[r2SCAN] Al8Fe4Tb (space group I4/mmm) (remark: 4f moments left out): total spin moment = 7.07 μB/formula unit
[r2SCAN] GaIn3O6 (space group Pna2_1): total spin moment = 0.00 μB/formula unit
[BEEF-vdW] Ti2W (space group I4/mmm): magnetic moment = 0.00 μB/formula unit
[r2SCAN+rVV10] BeNO2P (space group Cc): M_tot per f.u. = 0.00 μ_B
[r2SCAN] Zr5Zn3 (space group Im-3m): magnetic moment = 0.00 μB/formula unit
[HSEsol] F6Ge2Ni (space group P-3) (remark: another spin order may be lower): total spin moment = 2.00 μB/formula unit
[PBE] Sc7TiZr (space group Ama2): M_tot per f.u. = 0.00 μ_B
[PBEsol] MnFe4B2Si (space group I4/mcm): magnetic moment = 7.83 μB per formula unit